[r2SCAN+U] CeIn₃Br₆ [No. 14]: average Bader volume per Ce atom = 21.1 Å3, average Bader volume per In atom = 32.8 Å3, average Bader volume per Br atom = 41.3 Å3
[r2SCAN] LaMoO₅ [No. 14]: average Bader volume per La atom = 18.8 Å3, average Bader volume per Mo atom = 10.5 Å3, average Bader volume per O atom = 16.4 Å3
[r2SCAN] Zr2AgZn [P4/mmm]: average Bader volume per Zr atom = 16.9 Å3, average Bader volume per Ag atom = 22.9 Å3, average Bader volume per Zn atom = 19.6 Å3
[r2SCAN+rVV10] C₁₁H₁₂O₄ [No. 2]: average Bader volume per C atom = 8.1 Å3, average Bader volume per H atom = 6.4 Å3, average Bader volume per O atom = 14.9 Å3
[r2SCAN+U] Ca₂MnNpO₆ [No. 148]: average Bader volume per Ca atom = 12.4 Å3, average Bader volume per Mn atom = 9.0 Å3, average Bader volume per Np atom = 14.1 Å3, average Bader volume per O atom = 14.1 Å3
[r2SCAN+rVV10] CuHg2GaSe4 [I-42m]: average Bader volume per Cu atom = 15.6 Å3, average Bader volume per Hg atom = 26.3 Å3, average Bader volume per Ga atom = 15.1 Å3, average Bader volume per Se atom = 29.2 Å3
[r2SCAN] TaFe4In [F-43m]: average Bader volume per Ta atom = 15.8 Å3, average Bader volume per Fe atom = 12.6 Å3, average Bader volume per In atom = 16.5 Å3
[r2SCAN] Ca6Au3N [P21/c]: average Bader volume per Ca atom = 15.8 Å3, average Bader volume per Au atom = 47.3 Å3, average Bader volume per N atom = 22.2 Å3
[r2SCAN] L12 PuPb₃: average Bader volume per Pu atom = 24.4 Å3, average Bader volume per Pb atom = 30.2 Å3
[r2SCAN] MgRuGe [No. 62]: average Bader volume per Mg atom = 6.0 Å3, average Bader volume per Ru atom = 22.7 Å3, average Bader volume per Ge atom = 20.1 Å3
[r2SCAN] Ti₃Te [No. 11]: average Bader volume per Ti atom = 15.2 Å3, average Bader volume per Te atom = 29.2 Å3
[r2SCAN+rVV10] La₄As₂PSe [No. 10]: average Bader volume per La atom = 22.9 Å3, average Bader volume per As atom = 35.0 Å3, average Bader volume per P atom = 33.7 Å3, average Bader volume per Se atom = 33.5 Å3